{"compound": "Ga2AlSb3", "space_group": "I-4m2", "method": "PET-OMat-S (machine-learned potential)", "atomic volume [Å^3/atom]": 30}
{"compound": "rhombohedral NiZr(BO3)2", "space_group": "R-3", "method": "PBE", "D_calc [g/cm³]": 4.46, "energy relative to the most stable decomposition products [meV atom⁻¹]": 60, "cohesive energy of the solid [eV/atom]": 6.54}
{"compound": "rhombohedral PtTe", "space_group": "R-3m", "system": "2D form, 2 layers", "method": "r²SCAN+rVV10", "cleavage energy Ecl [J/m^2]": 0.7}
{"compound": "MoSe2", "system": "2D form, -2.4% uniaxial strain in its plane, at right angles to a shortest lattice vector", "method": "LDA", "lowest zone-center optical phonon frequency (negative if imaginary) [cm^-1]": 170.9}